First-principles data

1. cubic cuprous ferrite (CuFeO2) (space group I2_13): r2SCAN+U volume of the conventional unit cell 1450 Å³, number of formula units Z 24, volume per atom 15.10 Å³
2. Zr3TiO8 (space group Fmm2): r²SCAN volume of the conventional unit cell (48 atoms) 531.8 Å³
3. BaCuPb2 (space group Cmcm): PBEsol volume of the conventional unit cell 457.0 Å³, number of formula units Z 4
4. wurtzite GaAs (space group P63mc): r²SCAN volume of the conventional unit cell 91.01 Å³, number of atoms in the cell 4
5. trigonal CdZn2SeTe2 (space group P3m1): PBEsol volume of the conventional unit cell (6 atoms) 167.3 Å³
6. trigonal Pt5Se6Te4 (space group P-3m1): r2SCAN+rVV10 volume of the conventional unit cell (15 atoms) 334.8 Å³
7. orthorhombic InGa3As4 (space group Amm2): PBE+D3 volume of the conventional unit cell 397.8 Å³, number of atoms in the cell 16, volume per atom 24.86 Å³
8. monoclinic K3VCl7 (space group Cm): r2SCAN+U+rVV10 volume of the conventional unit cell 614.5 Å³, number of formula units Z 2